With VASP (PBE), we obtain for Ag/Pd(100) (T = 390 K, F = 100 ML/s) an E$_{diff}$ (terrace) of 0.474 eV, an activation barrier for downward interlayer transport of 0.469 eV, a log₁₀ of the nucleation density in islands/cm² of 12.81, an exposed seed fraction at a nominal coverage of 1 ML of 17.2 % and a fraction of atoms intermixed into the seed by exchange of 0.0 %. Calculations on ReMnAl4 in P6422 with r2SCAN yield a density of 6.78 g/cm3, a formation energy with respect to competing phases of 77 meV/atom, a cohesion energy of 4.47 eV per atom and a DOS at the Fermi level of 0.37 per eV per atom. With r2SCAN+rVV10, we obtain for Cs$_{3}$Sb$_{2}$I$_{3}$Br$_{6}$ in P3m1 a density of 4.50 g/cm3, a formation energy with respect to competing phases of 6 meV/atom and a cohesion energy of 2.75 eV per atom. Calculations on monteponite (cadmium monoxide) (P = 6 GPa) with r2SCAN yield a cell length a of 4.648 angstrom, a density of 8.493 g/cm3, a mean nearest-neighbour distance of 2.324 angstrom, a shortest Cd–neighbor distance in the first coordination shell of 2.324 angstrom, a longest Cd bond length in the first coordination shell of 2.324 angstrom and a volume strain ε$_{V}$ of -3.633 %. In the lab, CdO (cubic, Fm-3m) at ambient pressure shows a = 4.698 Å. In the lab, CdO (rock-salt, Fm-3m) at ambient pressure shows a density of 8.15 g/cm³. With r2SCAN, we obtain for Mo$_{\mathrm{Be}}^{0}$ (site 2 of 2) in C14 Be$_{2}$Mo (supercell of 36 atoms) a DOS near E$_{F}$ (about ±0.4 eV) of 0.324 states/eV per atom. With r2SCAN, we obtain for AcAgSn in P63/mmc a magnetic moment per atom of 0.00 μ_B/atom. With r2SCAN, we obtain for rock-salt titanium(III) nitride in Fm$\bar{3}$m a DOS near E$_{F}$ (about ±0.2 eV) of 0.409 states/eV per atom and an average electron speed at the Fermi level of 7.291 10⁵ m/s. Calculations on Hf$_{2}$BCl$_{2}$ in R$\bar{3}$m (wavelength: 633, thickness: 10) with r2SCAN+rVV10, for the best-conducting or the mean polarisation yield a lowest plasmon energy for the most conductive or the average polarisation of 11.72 eV and a photon energy at which the interband ε$_{2}$ reaches 1 for the best-conducting or the mean polarization of 1.26 eV. With r2SCAN, we obtain for Li$_{2}$CdPb in F$\bar{4}$3m a formation energy per atom of -0.30 eV per atom. Calculations on 3C-SiC in F-43m (+2% uniaxial strain along [110], other dimensions held) with PBE+D3(BJ) yield a harmonic average of the effective mass of holes over crystal directions of 0.506 m_0, an elastic strain energy of 6.417 meV/atom and an axial stress under uniaxial loading (tensile positive) of 9.856 GPa. Experimentally, unstrained SiC (3C, F-43m) has a hole mass of 0.45 m_e. Calculations on VNbCB in R3m (on the lattice of VNbCN) with PBEsol yield a DOS near E$_{F}$ (about ±0.2 eV) of 0.435 states/eV per atom, an average electron speed at the Fermi level of 3.928 10⁵ m/s, a directionally averaged bare plasma frequency of 4.451 eV, an in-plane Drude plasma frequency of 4.397 eV, a c-axis Drude plasma frequency of 4.557 eV and a direction-averaged ρλ of 10.61 10⁻¹⁶ Ω m². Calculations on LaRu2Si2 in Fmmm with LAK yield a DOS near E$_{F}$ (about ±0.4 eV) of 0.449 states/eV per atom. Calculations on double perovskite Cs$_{2}$InSbCl$_{6}$ with r2SCAN+rVV10 yield a formation energy per atom of -1.61 eV per atom. With DD-r2SCANH with spin-orbit coupling, we obtain for La$_{2}$SF$_{4}$ in R$\bar{3}$m a calculated bandgap energy of 5.90 eV. Calculations on AgNiPdF$_{5}$ in Pm with r2SCAN+U yield a density of 5.66 g/cm3. Calculations on Li$_{17}$Sr$_{6}$Si$_{7}$ in Fm$\bar{3}$m with r2SCAN yield a formation energy per atom of -0.29 eV per atom. With optB88-vdW, we obtain for YLu$_{3}$Pt$_{4}$Sb$_{4}$ in P$\bar{4}$3m (remark: doubtful: it includes the strain energy of another functional's geometry) a formation energy per atom of -1.12 eV per atom. With r2SCAN+D3(BJ)+SOC, we obtain for a (10$\bar{1}$0)-cut slab of TaMo$_{3}$N$_{4}$ (approximately 7 Å thick, with C on the outermost N sites) a vacuum work function of 4.77 eV. With r2SCAN+rVV10, we obtain for CuNbOCl4 in C2 a volume of 23.0 Å^3/atom. With r2SCAN, we obtain for Mg$_{9}$Se$_{8}$Br$_{2}$ in R$\bar{3}$m an electronic part of the relative permittivity at the r²SCAN level of 5.14. With r2SCAN, we obtain for LiSc2BCl2 in P-3m1 a density of 2.85 g/cm3 and a cohesion energy of 4.51 eV per atom. Calculations on BaSrOI$_{2}$ in Ima2 with HSE06 yield a calculated bandgap energy of 4.22 eV. Calculations on Al$_4$Fe$_8$U in I4/mmm, tetragonal with r2SCAN yield a largest atomic magnetic moment of 2.74 μ_B, a magnetization of 1.02 T and an abs((N_↑ − N_↓)/(N_↑ + N_↓)) at E$_{F}$ of 21 %. With r2SCAN, averaged at 300 K, we obtain for copper monoiodide in P$\bar{3}$m1 an average effective mass of holes of 2.39 m_0. Measurements on CuI (γ, F-43m) find a hole mass of 1.4 m_e. Calculations on gold(III) oxide chloride in P2$_{1}$/c with r2SCAN+D4 yield a formation energy per atom of -0.26 eV per atom. With r2SCAN+U, we obtain for Li$_{2}$AlVO$_{4}$ in Imma a formation energy per atom of -2.73 eV per atom. With r2SCAN, we obtain for ThFeH$_{8}$ in Amm2 a formation energy per atom of -0.18 eV per atom. With r2SCAN+U, we obtain for Cs$_{4}$CaNi$_{3}$F$_{12}$ in R$\bar{3}$m a formation energy per atom of -2.92 eV per atom. Calculations on B2 MgAu in Pm$\bar{3}$m with PBEsol (remark: without LO-TO splitting) yield an ω$_{max}$(Γ) of 205 1/cm. Calculations on NaFeCl4 in P212121 with r2SCAN+U+rVV10 fit to orders, Monte Carlo yield an antiferromagnetic ordering temperature T_N by total-energy mapping of 12 K. Calculations on KBaCoF$_{6}$ in F$\bar{4}$3m with r2SCAN+U yield a magnetic moment per atom of 0.00 μ_B/atom. Calculations on laurite (ruthenium(IV) sulfide) with HSE06@PBE yield a calculated widest band gap in the vicinity of the Fermi level of 1.689 eV and a calculated HOMO-LUMO gap of 1.689 eV. Measurements on it find a band gap of 1.4 eV (laurite, approximate value).